{"formula": "Eu₂HClF₂", "sg": "P3̄m1", "xc": "r²SCAN", "enthalpy of formation [eV/atom]": -2.9}
{"formula": "Li2HfSe2S", "sg": "Immm", "xc": "HSE", "enthalpy of formation [eV/atom]": -1.5}